Simulation summary

alpha-HfNI by r²SCAN+rVV10 shifted to the HSE06 gap -> theoretical optical absorption onset relative to E_g 0.22 eV, direct absorption onset at α = 10 μm⁻¹ 4.24 eV, absorption coefficient at 589 nm from direct transitions 0.00 per μm, ideal solar cell efficiency for a 0.5 μm thick absorber with direct absorption only 7.4 %
UMn4Al8 (I4/mmm) by r²SCAN -> energy width ΔE of the hyperbolic window 0.00 eV, interband ε_2 averaged over 800–2500 nm 41
Sr4CuRu3O12 (I4/mmm) by r²SCAN+U -> largest on-site spin moment (sphere-integrated) 1.35 μB
TaVO4 (P2/c), neutral v(O) defect, 4g site at (0.22, 0.12, 0.58), under O-rich conditions by r²SCAN+U -> change in net magnetic moment 2 μB
hexagonal Fe2P by r²SCAN -> interband contribution to ε_2 at 0.5 eV 30, interband contribution to ε_2 at 0.75 eV 31, interband contribution to ε_2 at 1 eV 34, interband contribution to ε_2 at 1.25 eV 39, interband contribution to ε_2 at 1.5 eV 42, interband contribution to ε_2 at 2 eV 25
Pb0.867Zn0.133Se (Fm-3m), random alloy by HSE06 -> theoretical band-gap energy (incl. SOC) 0.75 eV
La2InTe (Cmcm) by r²SCAN -> compression modulus 53 GPa
La2Sc2Ge2N (I4/mmm) by r²SCAN -> compression modulus 84 GPa
BaRhSbO6 (P312) by HSE06 -> electronic dielectric constant 4.67, refractive index (RI) 2.16, birefringence Δn 0.441, reflectance in the transparent region below the gap 0.135, electronic part of the polarisability (α_el) 18.2 Å³ per formula unit
Nb3CrAl2C2 (P3m1) by PET-OMat-S (machine-learned potential) (remark: without LO-TO splitting) -> maximum zone-center phonon frequency (no LO-TO splitting) 646 cm-1
Ba2AlCrTe5 (Cmc2_1) by r²SCAN+rVV10 -> Al–Te nearest-neighbor distance 2.55 angstrom, Cr–Te nearest-neighbor distance 2.76 angstrom, Ba–Te nearest-neighbor distance 3.41 angstrom
Pm-3m HoHg(110) on Fm-3m CoSi2(110), fit 2 by r²SCAN+rVV10 -> work of separation per unit area 2.84 J m⁻², shortest interatomic distance across the interface 2.68 angstrom, work function of HoHg minus that of CoSi2 -1.23 eV
natisite-type Na2TiGeO5 by r²SCAN -> m_e* in the ab plane 3.3 m0, electron effective mass along c 24 m0
V2Pd9In (P4/mmm) by r²SCAN+SOC -> MAE density -0.17 MJ/m³, magnetic anisotropy ΔE -0.098 meV per magnetic atom
Mg3Pt4Ge4 (Immm) by r²SCAN -> density of states at the Fermi level with spin-orbit coupling 0.29 per eV per atom
kieserite-type CoSeO4·H2O by r²SCAN+U -> energy offset ΔE to the next same-spin valence band 0.00 eV
Ag2HP3O9 (P-1) by r²SCAN -> ΔE_hull 7 meV/atom, cohesive energy E_c 4.68 eV per atom, volumetric mass density 4.12 g/cm3
beta-Mn-type Mo3Al2C, Al and Mo on each other's sites, charge: 0 by r²SCAN -> swap energy ΔE_swap for two nearby atoms 0.67 eV
AgZnPO4 (P2_1) by r²SCAN -> ΔE_hull 9 meV/atom, cohesive energy E_c 4.52 eV per atom, volumetric mass density 4.81 g/cm3
RbK2TaTe4 (I-42m) by r²SCAN+rVV10 -> density of states effective mass for electrons 1.1 m0, effective conduction band density of states (300 K) 3e+19 cm^-3, energy distance from the lowest conduction band to the next 0.00 eV, effective hole mass 0.88 m0, hole density-of-states effective mass 0.84 m0, VB effective density of states at 300 K 1.9e+19 cm^-3
Ga5As2PS3 (Pmm2), holes by r²SCAN+SOC -> peak τ-scaled power factor σS²/τ at 300 K 9.7 ×10¹⁰ W/(m K² s), peak τ-scaled power factor σS²/τ at 600 K 22 ×10¹⁰ W/(m K² s), peak τ-scaled power factor σS²/τ at 900 K 31 ×10¹⁰ W/(m K² s)
Mn13Al4Sb2Si2O28 (C2/m) by r²SCAN+U -> m_e* at 3° from a 0.39 m0, m_e* along b 0.40 m0, electron effective mass m_e* at 3° from the (001) normal 0.43 m0
CoPt3O6 (Cmmm), T = 600 K by r²SCAN+U -> median heat-carrier MFP 46 nm, median heat-carrier speed 2.9 km s⁻¹, median relaxation time τ of the heat carriers 14 ps
Sn2PbGeSe2Te2 (Pm) by r²SCAN+rVV10 -> softest optical mode frequency at q = 0 (negative if unstable) 23.95 cm-1